Computed values

r²SCAN predicts that CuRhSrAs2 [No. 119] has a density of states at the Fermi energy of 0.61 per eV per atom.
r²SCAN gives GaCuBaP2 [No. 74] a crystallographic density Dx of 5.35 g cm⁻³, a signed distance to the hull of all other phases (positive above) of 11 meV/atom, a cohesive energy of 3.85 eV atom⁻¹ and a DOS at the Fermi level of 0.01 per eV per atom.
r2SCAN+rVV10 with HSE06 band edges gives the bcc Li (100)/α-CdP2 (100) interface (remark: this method failed a lab check: a barrier's change between two metals on one substrate) an n-type barrier height of 0.624 eV and a p-type barrier height of 1.49 eV.
r²SCAN gives ZnRu6Hf5 [No. 71] an unscreened Drude plasma frequency ħω_p of 4.38 eV, a minimum principal-axis bare plasma energy ħω_p,min of 3.98 eV, a lowest volume plasmon energy Ep of 13.18 eV, an αs (opaque sample) of 48 %, a visible light transmittance of a 10 nm film of 23 % and an energy width ΔE of the hyperbolic window of 0.00 eV.